DFT results

1. rhombohedral CsNa2SbBr6 [R3]: r²SCAN+rVV10 formation energy per atom -1.38 eV atom⁻¹
2. I-42d MgGeAs2(100) on P-4m2 AlGaAs2(001) [zincblende (100)], fit 3: r²SCAN+rVV10 shortest interfacial contact distance 2.44 Å
3. orthorhombic NaRhZrO4 [Imma], interstitial O, at the defect's most favorable μ limit: r²SCAN with HSE06 band edges defect formation energy at the valence band maximum (q = 0) 1.62 eV, defect formation energy at the valence band maximum (q = -1) 3.04 eV, defect formation energy at the valence band maximum (q = -2) 5.03 eV
4. BaBiAs2 [C2/m]: r²SCAN+rVV10 atomic volume 30.5 Å³ per atom
5. tetragonal TiTa5Ir2 [P-4m2]: r2SCAN Ti 3d projected DOS at the Fermi level (states/eV per Ti atom) 0.64, Ta 5d projected DOS at the Fermi level (states/eV per Ta atom) 0.45, Ir 5d projected DOS at the Fermi level (states/eV per Ir atom) 0.30
6. orthorhombic AlWO4 [Pmn2_1]: PBEsol mass density 7.00 g/cm3, signed distance to the hull of all other phases (positive above) 118 meV atom⁻¹; vs observed: AlWO4 (C2/m): density = 7.69 g/cm³ (single crystal)
7. cubic Ti8CN7 [Fm-3m]: r2SCAN superconducting gap Δ 1.1 meV, relative width of the superconducting gap distribution 39 %, London magnetic penetration depth 42 nm, SC coherence length (ξ) 66 nm, electronic specific heat coefficient γ including electron-phonon enhancement 24 mJ/(K² mol of formula units), spin-summed density of states at the Fermi energy 0.38 per eV per atom
8. monoclinic Ba2Cu2RuO6 [C2/m]: r2SCAN atomic volume 14.2 Å³ per atom
9. RbKBeBr4 [P21/m]: r²SCAN+rVV10 minimum beryllium–bromine bond distance d_min 2.18 Å, minimum potassium–bromine bond distance d_min 3.22 Å, minimum rubidium–bromine bond distance d_min 3.46 Å
10. monoclinic CsRbPbZn2S4 [Cm]: PBEsol low-frequency dielectric constant 16.4
11. monoclinic Ba10SrCa6 [C2/m]: r2SCAN logarithmic derivative of the magnetic moment with respect to volume 0.05, hydrostatic bulk modulus 9.9 GPa
12. tetragonal NaLiSrSiO4 [I-4], (100) face: r2SCAN surface ionization energy 4.97 eV
13. Ba4Ag2N [P21/m]: r2SCAN magnetic moment per atom 0.05 μB/atom
14. rhombohedral KSn4(PO4)3 [R3c]: r2SCAN ab-plane effective electron mass 1.9 mₑ, effective mass of electrons along the crystallographic c axis 1.4 mₑ
15. amorphous Hf66Al19Ti15 oxide: r²SCAN+rVV10 (remark: a learned potential made the glass) ρ 7.755 g/cm3, modulus of elasticity in tension 145.624 GPa, average cation coordination 5.975, bond length (mean) 2.040 Å, energy of formation ΔE_f -3.582 eV atom⁻¹
16. Fe4SbAs [Imma]: HSE03 calculated band-gap energy 0.00 eV